First-principles data

formula; symmetry; system; theory; S at carrier concentration 1e+18 cm⁻³ and T = 600 K [μV K⁻¹]; S at carrier concentration 1e+19 cm⁻³ and T = 600 K [μV K⁻¹]; S at carrier concentration 1e+20 cm⁻³ and T = 600 K [μV K⁻¹]; S at carrier concentration 1e+21 cm⁻³ and T = 600 K [μV K⁻¹]
orthorhombic GeO8Ti3; C222; p-type transport; r2SCAN+SOC; 815; 617; 420; 231